DFT results

DFT-r2SCAN run on HfCoP (space group Pnma, No. 62) finished: B_0 = 220 GPa
r2SCAN with HSE06's shift run on melt-quenched amorphous 65.9HfO₂–19.8Al₂O₃–14.4SiO₂ (mol%) (remark: a learned potential made the glass) finished: computed optical band gap E_g from the Tauc plot = 5.700 eV, n (λ = 633 nm) = 1.905